DFT results

Calculations on Ba₂InSn₃ (space group No. 8) with r²SCAN yield a second-order elastic constant C44 of 15.7 GPa, a second-order elastic constant C55 of 17.5 GPa, a second-order elastic constant C66 of 39.7 GPa, a second-order elastic constant C15 of -2.2 GPa, a second-order elastic constant C25 of -2.8 GPa and a second-order elastic constant C35 of -10.1 GPa.

Calculations on SrLaAgTeS₂ (space group No. 63) with r²SCAN+rVV10 yield a per-atom electron population of the occupied Ag(4d) states of 9.8, a centroid of the occupied Ag 4d PDOS (E_VBM = 0) of -4.31 eV, a per-atom electron population of the occupied La(5d) states of 1.9, a per-atom electron population of the occupied La(4f) states of 0.2, a centroid of the occupied La 4f PDOS (E_VBM = 0) of -1.62 eV and a per-atom electron population of the occupied Te(5s) states of 1.8.